{"formula": "La2IrAu3Ga4", "sg": "P-4m2", "case": "neutral Au vacancy (5-fold site), 30-atom cell", "xc": "r2SCAN", "mean outward displacement of first-shell atoms from the defect site [angstrom]": -0.238, "maximum host-atom displacement [angstrom]": 0.303}
{"formula": "WRhPt₁₄", "sg": "#123", "case": "neutral W-on-Pt antisite (site 4 of 5), 32-atom cell", "xc": "r2SCAN", "mean outward displacement of first-shell atoms from the defect site [angstrom]": -0.032, "maximum host-atom displacement [angstrom]": 0.097}
{"formula": "HfTiSnS₆", "sg": "#156", "case": "neutral vacancy on the S sublattice (site 1 of 6), 36-atom cell", "xc": "r2SCAN+D3(BJ)", "mean outward displacement of first-shell atoms from the defect site [angstrom]": -0.049, "maximum host-atom displacement [angstrom]": 0.127}
{"formula": "MgNi₂O₄", "sg": "#12", "case": "neutral vacancy on the O sublattice (site 2 of 3), 28-atom cell", "xc": "PBEsol", "mean outward displacement of first-shell atoms from the defect site [angstrom]": 0.043, "maximum host-atom displacement [angstrom]": 0.261}